Computed values

Within r2SCAN+rVV10, RbSH (#11) is found to have a vibrational entropy (50 K) of 19.8 J/(mol K), a vibrational entropy (100 K) of 45.6 J/(mol K), a vibrational entropy (200 K) of 81.9 J/(mol K), a vibrational entropy (298 K) of 105.9 J/(mol K), a vibrational entropy (600 K) of 150.6 J/(mol K) and a vibrational entropy (1000 K) of 185.1 J/(mol K).
ThSnI6 (#163) was studied in r2SCAN+rVV10, where its vibrational entropy (50 K) equals 124.8 J/(mol K), its vibrational entropy (100 K) equals 237.6 J/(mol K), its vibrational entropy (200 K) equals 368.0 J/(mol K), its vibrational entropy (298 K) equals 446.4 J/(mol K), its vibrational entropy (600 K) equals 584.8 J/(mol K) and its vibrational entropy (1000 K) equals 686.4 J/(mol K).
MgZn2WO6 (#146) was studied in DFT-r2SCAN, where its vibrational entropy (50 K) equals 16 J/(mol K), its vibrational entropy (100 K) equals 53 J/(mol K), its vibrational entropy (200 K) equals 133 J/(mol K), its vibrational entropy (298 K) equals 201 J/(mol K), its vibrational entropy (600 K) equals 351 J/(mol K) and its vibrational entropy (1000 K) equals 472 J/(mol K).
Experiment gives FeAsO4 (phase not stated) a standard entropy of 161.54 J/(mol K) (298 K). Within r2SCAN+U, monoclinic FeAsO4 is found to have a vibrational entropy (50 K) of 7.2 J/(mol K), a vibrational entropy (100 K) of 27.6 J/(mol K), a vibrational entropy (200 K) of 72.6 J/(mol K), a vibrational entropy (298 K) of 111.6 J/(mol K), a vibrational entropy (600 K) of 197.4 J/(mol K) and a vibrational entropy (1000 K) of 268.8 J/(mol K).
ZrSe2S (#11) was studied in r2SCAN+rVV10, where its vibrational entropy (50 K) equals 13.2 J/(mol K), its vibrational entropy (100 K) equals 42.8 J/(mol K), its vibrational entropy (200 K) equals 93.6 J/(mol K), its vibrational entropy (298 K) equals 129.2 J/(mol K), its vibrational entropy (600 K) equals 196.0 J/(mol K) and its vibrational entropy (1000 K) equals 246.4 J/(mol K).
Within r2SCAN+rVV10, AuSbTe (C2/c) is found to have a vibrational entropy (50 K) of 26.4 J/(mol K), a vibrational entropy (100 K) of 61.8 J/(mol K), a vibrational entropy (200 K) of 108.0 J/(mol K), a vibrational entropy (298 K) of 136.8 J/(mol K), a vibrational entropy (600 K) of 188.7 J/(mol K) and a vibrational entropy (1000 K) of 226.5 J/(mol K).
Experiment gives ZrF4 (monoclinic, C2/c) a standard entropy of 104.6 J/(mol K) (298 K). Within DFT-r2SCAN, ZrF4 (#14) is found to have a vibrational entropy (50 K) of 4.5 J/(mol K), a vibrational entropy (100 K) of 22.5 J/(mol K), a vibrational entropy (200 K) of 66.0 J/(mol K), a vibrational entropy (298 K) of 103.5 J/(mol K), a vibrational entropy (600 K) of 182.0 J/(mol K) and a vibrational entropy (1000 K) of 243.5 J/(mol K).
Within DFT-r2SCAN, Ni2Si (Pnma) is found to have a vibrational entropy (50 K) of 3.9 J/(mol K), a vibrational entropy (100 K) of 18.6 J/(mol K), a vibrational entropy (200 K) of 50.7 J/(mol K), a vibrational entropy (298 K) of 75.6 J/(mol K), a vibrational entropy (600 K) of 124.5 J/(mol K) and a vibrational entropy (1000 K) of 162.0 J/(mol K).
BaAu2F8 (#82) was studied in DFT-r2SCAN, where its vibrational entropy (50 K) equals 64 J/(mol K), its vibrational entropy (100 K) equals 142 J/(mol K), its vibrational entropy (200 K) equals 263 J/(mol K), its vibrational entropy (298 K) equals 350 J/(mol K), its vibrational entropy (600 K) equals 525 J/(mol K) and its vibrational entropy (1000 K) equals 660 J/(mol K).
Within r2SCAN+U, ordered Ba0.5Ca0.5Fe2O4 (#162) is found to have a vibrational entropy (50 K) of 13.3 J/(mol K), a vibrational entropy (100 K) of 44.1 J/(mol K), a vibrational entropy (200 K) of 105.7 J/(mol K), a vibrational entropy (298 K) of 156.1 J/(mol K), a vibrational entropy (600 K) of 261.8 J/(mol K) and a vibrational entropy (1000 K) of 347.2 J/(mol K).
Within DFT-r2SCAN, Mn3AlB4 (#47) is found to have a vibrational entropy (50 K) of 2.4 J/(mol K), a vibrational entropy (100 K) of 18.4 J/(mol K), a vibrational entropy (200 K) of 68.8 J/(mol K), a vibrational entropy (298 K) of 117.6 J/(mol K), a vibrational entropy (600 K) of 230.4 J/(mol K) and a vibrational entropy (1000 K) of 325.6 J/(mol K).
Within r2SCAN+rVV10, ordered Rb1.5K0.5NaBi (#156) is found to have a vibrational entropy (50 K) of 49.2 J/(mol K), a vibrational entropy (100 K) of 103.6 J/(mol K), a vibrational entropy (200 K) of 168.0 J/(mol K), a vibrational entropy (298 K) of 207.2 J/(mol K), a vibrational entropy (600 K) of 276.4 J/(mol K) and a vibrational entropy (1000 K) of 327.2 J/(mol K).
Na3B20 (#65) was studied in DFT-r2SCAN, where its vibrational entropy (50 K) equals 7 J/(mol K), its vibrational entropy (100 K) equals 41 J/(mol K), its vibrational entropy (200 K) equals 136 J/(mol K), its vibrational entropy (298 K) equals 237 J/(mol K), its vibrational entropy (600 K) equals 513 J/(mol K) and its vibrational entropy (1000 K) equals 770 J/(mol K).
GeIrS (#14) was studied in DFT-r2SCAN, where its vibrational entropy (50 K) equals 4.8 J/(mol K), its vibrational entropy (100 K) equals 20.4 J/(mol K), its vibrational entropy (200 K) equals 53.7 J/(mol K), its vibrational entropy (298 K) equals 78.9 J/(mol K), its vibrational entropy (600 K) equals 128.1 J/(mol K) and its vibrational entropy (1000 K) equals 165.6 J/(mol K).
Cr3AlC2 (#194) was studied in DFT-r2SCAN, where its vibrational entropy (50 K) equals 3.0 J/(mol K), its vibrational entropy (100 K) equals 19.8 J/(mol K), its vibrational entropy (200 K) equals 66.6 J/(mol K), its vibrational entropy (298 K) equals 107.4 J/(mol K), its vibrational entropy (600 K) equals 197.4 J/(mol K) and its vibrational entropy (1000 K) equals 270.0 J/(mol K).
Within r2SCAN+rVV10, CaY2Te4 (#10) is found to have a vibrational entropy (50 K) of 45.5 J/(mol K), a vibrational entropy (100 K) of 122.5 J/(mol K), a vibrational entropy (200 K) of 227.5 J/(mol K), a vibrational entropy (298 K) of 294.7 J/(mol K), a vibrational entropy (600 K) of 414.4 J/(mol K) and a vibrational entropy (1000 K) of 503.3 J/(mol K).
Experimentally, PH4Br (P4/nmm) has a standard entropy of 110 J/(mol K) (298 K). Within r2SCAN+rVV10, PH4Br (P4/nmm) is found to have a vibrational entropy (50 K) of 15.6 J/(mol K), a vibrational entropy (100 K) of 40.8 J/(mol K), a vibrational entropy (200 K) of 78.0 J/(mol K), a vibrational entropy (298 K) of 105.6 J/(mol K), a vibrational entropy (600 K) of 167.4 J/(mol K) and a vibrational entropy (1000 K) of 225.0 J/(mol K).
Mg2FeH6 (Fm-3m) was studied in DFT-r2SCAN, where its vibrational entropy (50 K) equals 2.7 J/(mol K), its vibrational entropy (100 K) equals 17.1 J/(mol K), its vibrational entropy (200 K) equals 56.7 J/(mol K), its vibrational entropy (298 K) equals 93.6 J/(mol K), its vibrational entropy (600 K) equals 184.5 J/(mol K) and its vibrational entropy (1000 K) equals 274.5 J/(mol K).
BiSc2RuO8 (#65) was studied in DFT-r2SCAN, where its vibrational entropy (50 K) equals 11 J/(mol K), its vibrational entropy (100 K) equals 48 J/(mol K), its vibrational entropy (200 K) equals 139 J/(mol K), its vibrational entropy (298 K) equals 221 J/(mol K), its vibrational entropy (600 K) equals 401 J/(mol K) and its vibrational entropy (1000 K) equals 547 J/(mol K).
CaRh2O4 (#227) was studied in DFT-r2SCAN, where its vibrational entropy (50 K) equals 7.0 J/(mol K), its vibrational entropy (100 K) equals 26.6 J/(mol K), its vibrational entropy (200 K) equals 75.6 J/(mol K), its vibrational entropy (298 K) equals 121.8 J/(mol K), its vibrational entropy (600 K) equals 226.1 J/(mol K) and its vibrational entropy (1000 K) equals 310.8 J/(mol K).
Ba2AuBi (#225) was studied in r2SCAN+rVV10, where its vibrational entropy (50 K) equals 67.2 J/(mol K), its vibrational entropy (100 K) equals 126.4 J/(mol K), its vibrational entropy (200 K) equals 192.8 J/(mol K), its vibrational entropy (298 K) equals 232.4 J/(mol K), its vibrational entropy (600 K) equals 301.6 J/(mol K) and its vibrational entropy (1000 K) equals 352.8 J/(mol K).
Within DFT-r2SCAN, NbAu2 (P6/mmm) is found to have a vibrational entropy (50 K) of 15.6 J/(mol K), a vibrational entropy (100 K) of 46.2 J/(mol K), a vibrational entropy (200 K) of 90.3 J/(mol K), a vibrational entropy (298 K) of 118.8 J/(mol K), a vibrational entropy (600 K) of 170.1 J/(mol K) and a vibrational entropy (1000 K) of 208.2 J/(mol K).
Within DFT-r2SCAN, CaRuO4 (#2) is found to have a vibrational entropy (50 K) of 7.8 J/(mol K), a vibrational entropy (100 K) of 31.2 J/(mol K), a vibrational entropy (200 K) of 81.6 J/(mol K), a vibrational entropy (298 K) of 123.6 J/(mol K), a vibrational entropy (600 K) of 213.0 J/(mol K) and a vibrational entropy (1000 K) of 285.6 J/(mol K).
Sm(SO4)(OH) (#14) was studied in DFT-r2SCAN, where its vibrational entropy (50 K) equals 10.4 J/(mol K), its vibrational entropy (100 K) equals 36.8 J/(mol K), its vibrational entropy (200 K) equals 89.6 J/(mol K), its vibrational entropy (298 K) equals 134.4 J/(mol K), its vibrational entropy (600 K) equals 236.0 J/(mol K) and its vibrational entropy (1000 K) equals 324.8 J/(mol K).